DFT results

PET-MAD-S 1.6 (machine-learned potential) predicts that Zr$_{3}$Nb$_{5}$Pd$_{2}$ (space group Amm2) (remark: doubtful: the cell and its end members may not have kept one structure) has an energy of mixing from Nb4Pd and Zr4Pd in the Fmmm structure of 75.27 meV/atom.